Simulation summary

Ni5Cu in P-6m2 | LDA | unit cell volume (6 atoms) 61.08 Å³
Co4 Ni1 Y1 in P-6m2, #187 | r2SCAN | volume of the unit cell (6 atoms) 82.14 Å³ | volume per atom 13.69 Å³
LaSbS in I4/mmm | r2SCAN | volume of the conventional unit cell 320.2 Å³ | number of formula units Z 4
Ac2 K2 O7 Rh1 in R-3c, #167 | r2SCAN | volume of the conventional unit cell (hexagonal axes) 1122 Å³ | number of atoms in the cell 72
Cs3AuO2 in Ibam | r2SCAN+rVV10 | cell volume 679.4 Å³ | number of formula units Z 4
double perovskite Ba2MgMoO6 | r2SCAN+U | volume of the unit cell 531.2 Å³ | number of atoms in the cell 40
Sr2CaI6 in P-62m | r2SCAN+D3(BJ)-ATM | volume of the conventional unit cell 327.1 Å³ | number of formula units Z 1
TiCoGe in P-62m | PBEsol | cell volume V (Z = 3) 119.3 Å³
SnSi in I212121 | GFN1-xTB (tight binding) (remark: doubtful: it relaxed to a cell whose proportions differ from the given one's by over 8%) | volume of the conventional unit cell 403.7 Å³ | number of atoms in the cell 16
anatase-type ZrO2 in I41/amd | PBE | cell volume V (12 atoms) 174.7 Å³
Ag2CrO2 in P-3m1 | HSE06 | unit cell volume 65.95 Å³ | number of formula units Z 1
Ir1 O6 Pt2 in Pmn21, #31 | r2SCAN | cell volume 192.6 Å³ | number of atoms in the cell 18
Cs1 Cu2 Lu3 Te6 in P-3m1, #164 | r2SCAN+rVV10 | unit-cell volume (12 atoms) 365.5 Å³
ZnHgSeTe in R3m | LDA | unit cell volume (hexagonal axes) 326.5 Å³ | number of formula units Z 3
Cu6 Ge1 Zn1 in P-6m2, #187 | PBEsol | unit cell volume 95.96 Å³ | number of formula units Z 1
Sn1 Tc1 Ti2 in P4/mmm, #123 | r2SCAN | unit cell volume (Z = 1) 66.76 Å³
Nb8B3C in C2/m | r2SCAN | volume of the unit cell (Z = 2) 352.6 Å³
Al5 In1 P6 in C222, #21 | r2SCAN+D3(BJ) | volume of the unit cell 503.6 Å³ | number of atoms in the cell 24
Mo1 Pt1 Se2 Te2 in P3m1, #156 | rev-vdW-DF2 | volume of the conventional unit cell (6 atoms) 139.6 Å³ | volume per atom 23.26 Å³
Ag2 C3 Cu1 N3 S1 Se2 in Cm, #8 | PBEsol | volume of the unit cell (Z = 2) 515.2 Å³
rock-salt titanium mononitride | PBEsol | cell volume (Z = 4) 74.33 Å³
Al2 In1 O6 Sc1 in Cm, #8 | MACE-MPA-0 (machine-learned potential) | cell volume (20 atoms) 237.5 Å³
As1 Pr4 S3 in Pm-3m, #221 | r2SCAN+rVV10 | unit cell volume 201.7 Å³ | number of formula units Z 1
t-lanthanum vanadate | r2SCAN | conventional cell volume (Z = 4) 364.8 Å³
MgSnO3 in Cmcm | WC | cell volume 223.1 Å³ | number of formula units Z 4 | volume per atom 11.15 Å³
Co1 In1 Ti2 in F-43m, #216 | SevenNet-l3i5 (machine-learned potential) | cell volume (Z = 4) 257.0 Å³
HfIn2Al in I-4m2 | r2SCAN-L | volume of the unit cell 164.0 Å³ | number of formula units Z 2 | volume per atom 20.51 Å³
CaO2 in Immm | HSE06 | volume of the unit cell (6 atoms) 77.05 Å³
Ge2 Rh3 Si1 in P1, #1 | r2SCAN | unit-cell volume (24 atoms) 342.7 Å³
As3 B4 Bi3 In2 in P3m1, #156 | LDA | volume of the conventional unit cell (12 atoms) 256.1 Å³ | volume per atom 21.34 Å³
lutetium niobate (LuNbO4) in P-4m2, #115 | PBEsol | unit-cell volume 66.36 Å³ | number of atoms in the cell 6
Al1 In3 N3 Sb1 in Pmm2, #25 | PET-OMat-S (machine-learned potential) | unit cell volume (Z = 1) 147.9 Å³